First-principles data

According to r2SCAN, orthorhombic SrAg6O4 (space group Pnna) has an average phonon frequency of the Ag atoms of 100 cm-1, an average phonon frequency of the Sr atoms of 133 cm-1 and an average phonon frequency of the O atoms of 370 cm-1.

According to r²SCAN+rVV10, amorphous Si-Al-O-N (cation ratio Si:Al = 74:26, N/(N+O) = 0.37) (remark: a learned potential made the glass) has a Cahill-Pohl minimum thermal conductivity at 300 K of 1.4 W m⁻¹ K⁻¹, a κ_min (Cahill-Pohl, high-T limit) of 1.8 W m⁻¹ K⁻¹, a longitudinal sound speed cL of 7.87 km s⁻¹ and a shear wave speed of 4.55 km s⁻¹.

According to r2SCAN, monoclinic YV3O9 (space group C2/c) has a mean atomic volume of 18.3 A^3/atom.

At the r2SCAN level, tetragonal dinickel boride (space group I4/mcm) shows a λep of 0.21, a percentage of the electron-phonon coupling constant λ from the three lowest branches of 26 %, a critical temperature for superconductivity of 0.00 K, a Tc^aniso of 0.00 K, a renormalized Sommerfeld coefficient γ0(1 + λep) of 4.9 mJ/(K² mol of formula units) and a N_↑(EF) + N_↓(EF) of 0.57 per eV per atom.

According to r2SCAN, monoclinic Li3MnSc2S6 (space group C2/m) has a site-resolved magnetic moment (Mn) of 3.72 Bohr magnetons.

According to r2SCAN, tetragonal CaY2AlO (space group P4/mmm) has a G-modulus of 57.4 GPa, an elastic modulus of 138 GPa, a negative ratio of transverse to axial strain of 0.21, a density of 4.08 g/cm^3, a bulk modulus under hydrostatic loading of 78.0 GPa and an AU of 0.02.

According to PET-MAD-S 1.6 (machine-learned potential), cubic HfPdCuSn (space group F-43m) has a lowest zone-centre optic mode frequency (negative when imaginary) of 112.7 cm-1.

According to SevenNet-0 (machine-learned potential), tetragonal HfCoGe2 (space group P4/nmm) has an elastic modulus C44 of 44.54 GPa, a Poisson's ratio (Hill) of 0.334, a vL (polycrystal) of 4.167 km s⁻¹, a S-wave velocity of the polycrystalline material of 2.081 km s⁻¹ and a θD from elastic constants of 277.6 K.

At the r²SCAN+U level, rhombohedral FeCrF6 (space group R-3) (at a temperature of 600 K) shows a grain-interior phonon thermal conductivity parallel to a at 100 nm grain size of 3.7 W m⁻¹ K⁻¹, an intragranular κ_lat along the b axis (grain size 100 nm) of 3.7 W m⁻¹ K⁻¹ and a lattice thermal conductivity along the c axis within a single 100 nm grain of 5.2 W m⁻¹ K⁻¹.

According to WC, Nb replacing Si (site 2 of 4) in triclinic silica (space group P1) (doped with 25% niobium) (remark: doubtful: differences from other cells or methods may come from unequal k-meshes, smearings or other settings) has a maximum local spin moment of 0.577 Bohr magnetons.

According to r²SCAN+rVV10, hexagonal K6MnSe4 (space group P63mc) has an average phonon frequency of the K atoms of 113 cm-1, an average phonon frequency of the Mn atoms of 161 cm-1 and an average phonon frequency of the Se atoms of 108 cm-1.

According to r²SCAN+rVV10, monoclinic TiNbSe4 (space group P2/m) has a layer strain upon isolation from the bulk of 0.0 %, a stacking period per layer in the parent crystal of 6.18 Å and a minimum interlayer atom–atom distance of 3.63 Å.

At the r²SCAN+rVV10 level, VO(S2O7)(SO4) (space group P-1) shows an average phonon wavenumber of 502 cm-1, a Debye temperature ΘD based on the mean phonon frequency ⟨ω⟩ of 963 K, a largest frequency gap in the phonon band structure of 97 cm-1, a zero-point energy of 93.4 meV per atom and a constant-volume specific heat (Cv, 298 K) of 0.760 J/g·K.

At the r²SCAN+rVV10 level, TaWRu4In2 (space group R-3m) (2 + 2 superlattice) shows a density of electronic states g(E) within roughly 0.4 eV on either side of the Fermi level of 0.806 states/eV per atom.

At the r²SCAN+U level, orthorhombic yttrium manganite (at a temperature of 600 K) shows a phonon frequency below which 50% of the heat is carried for a grain size of 100 nm of 93 cm-1 and a phonon frequency below which 90% of the heat is carried for a grain size of 100 nm of 443 cm-1.

According to r2SCAN, hexagonal Zr2CuGa3 (space group P63/mmc) has a μ_0M_s of 0.14 T and a P(EF) of -18 %.

According to r²SCAN+rVV10, orthorhombic Sr2MgP2 (space group Cmc21) has a bulk modulus divided by modulus of rigidity of 1.55, a speed of sound (longitudinal) of 5.27 km s⁻¹, a speed of sound (transverse waves) of 3.10 km s⁻¹, an average acoustic velocity of 3.44 km s⁻¹, a ΘD of 343 K and a minimum phonon thermal conductivity of 0.72 W m⁻¹ K⁻¹.

According to r2SCAN, Ag7Sn (space group Fm-3m) has a mean atomic volume of 18.0 A^3/atom.

At the LDA level, tetragonal Mg2Sc2Co (space group I4/mmm) (at 8 gigapascals) shows a spin polarisation near the Fermi level of 0.66 % and a maximum local spin moment of 0.241 Bohr magnetons.

At the HSE06 level, trigonal sodium lutetium fluoride (space group P3) shows a calculated direct gap Eg^dir of 9.57 eV.

At the vdW-DF-cx level, rhombohedral Hf2Mn3Fe (space group R-3m) (+2% axial strain along [0001] at fixed cross-section) shows a net magnetization of 0.49 μ_B/atom.

At the r2SCAN level, Zr2CO (space group C2/c) shows a real part of the dielectric constant at a wavelength of 633 nm of -11 and an imaginary permittivity ε″ at 633 nm of 10.

At the r2SCAN level, monoclinic ScMg2Au8 (space group C2/m) shows an imaginary part of the interband dielectric function at 0.5 eV of 70, an imaginary part of the interband dielectric function at 0.75 eV of 44, an imaginary part of the interband dielectric function at 1 eV of 46, an imaginary part of the interband dielectric function at 1.25 eV of 45, an imaginary part of the interband dielectric function at 1.5 eV of 34 and an imaginary part of the interband dielectric function at 2 eV of 19.

According to r2SCAN, the Ge–Sc antisite pair in orthorhombic scandium digermanide (space group Cmcm) (charge: 0) has an energy required to interchange two atoms on nearby lattice sites of 2.65 eV.